First-principles data

Calculations on MgCrF6 [R-3] with r2SCAN+U yield a dν/dP of the highest-wavenumber mode of -0.2 cm-1/GPa, a γ_i of the highest-frequency mode of -0.01, a minimum mode Grüneisen parameter for frequencies at or above 50 cm-1 of -0.01 and an elastic bulk modulus of 24 GPa. Calculations on Cu5Ge [Cmmm] with r2SCAN yield a dν/dP of the highest-wavenumber mode of 3.9 cm-1/GPa, a γ_i of the highest-frequency mode of 2.50, a minimum mode Grüneisen parameter for frequencies at or above 50 cm-1 of 2.0 and an elastic bulk modulus of 151 GPa.